Calculated properties

francium potassium bromide (Fr4KBr5) in I4/m, tetragonal
functional: HSE06
theoretical min. direct gap: 5.03 eV
theoretical electronic band gap E_g with SOC included: 4.79 eV
theoretical SOC-corrected minimum direct gap: 4.86 eV

intermetallic Y4ScRh5 in P4/mmm, tetragonal, (100) surface, outermost layer 5 Rh, subsurface Y4Sc
functional: r2SCAN
E_vac − E_F: 4.06 eV